Calculated properties

zinc-blende InAs [F-43m] | HSE06 with spin-orbit coupling | band gap by HSE06 with spin-orbit coupling: 0.48 eV | inversion energy by HSE06 (negative if inverted): 0.48 eV